Computed values

Task: estimate the PET-MAD-S 1.6 (machine-learned potential) result for griceite (lithium fluoride).
Answer: cell volume (Z = 4) 64.26 Å³

Q: What does GGA-PBE give for Zn₄SnSe₅ in R3̄m, #166?
A: The conventional cell volume (hexagonal axes) is 624.9 Å³ and the number of atoms in the cell is 30.

Task: estimate the GGA-PBEsol result for PbCd₅Te₅S in R3, #146.
Answer: unit cell volume (hexagonal axes, Z = 3) 1209 Å³

Q: What does N12 give for PtSn₄ in Ccce, #68?
A: The unit cell volume (Z = 4) is 467.7 Å³.

Task: estimate the r2SCAN meta-GGA result for V₄Mn in I4/m, #87.
Answer: cell volume V 125.7 Å³ and number of atoms in the cell 10

Q: What does r2SCAN+rVV10 give for CaCl2 in Pbcn?
A: The volume of the unit cell (Z = 4) is 326.5 Å³.

Q: What does r2SCAN meta-GGA give for rock-salt sodium chloride?
A: The unit cell volume is 172.9 Å³ and the number of formula units Z is 4.

Q: What does GGA-PBEsol give for ScYN₂ in Cmmm, #65?
A: The volume of the conventional unit cell (24 atoms) is 307.3 Å³.

Q: What does r2SCAN meta-GGA give for YNi₂O₆ in P3̄1m, #162?
A: The cell volume V is 97.56 Å³ and the number of formula units Z is 1.

Q: What does HSEsol give for Cs₂Ba₃GeCl₄ in I4/mmm, #139?
A: The volume of the conventional unit cell (Z = 2) is 742.4 Å³ and the volume per atom is 37.12 Å³.

Q: What does r2SCAN meta-GGA give for Sc3BSn in Pm-3m?
A: The unit cell volume (5 atoms) is 100.8 Å³.

Q: What does r2SCAN meta-GGA give for La₇Cu₆RhO₂₁ in R3̄, #148?
A: The cell volume (hexagonal axes) is 2453 Å³ and the number of formula units Z is 6.

Q: What does r2SCAN meta-GGA give for CuGa in C2/m, #12?
A: The unit-cell volume is 278.2 Å³ and the number of atoms in the cell is 20.

Q: What does DFT-LDA give for fcc ruthenium?
A: The unit cell volume is 52.33 Å³ and the number of atoms in the cell is 4.

Q: What does PET-MAD-S 1.6 (machine-learned potential) give for In₃Al₃AsSb₅ in P3m1, #156?
A: The conventional cell volume is 372.0 Å³ and the number of atoms in the cell is 12.

Task: estimate the r2SCAN meta-GGA result for IrCu₃Al₆ in P3m1, #156.
Answer: unit cell volume 149.1 Å³ and number of formula units Z 1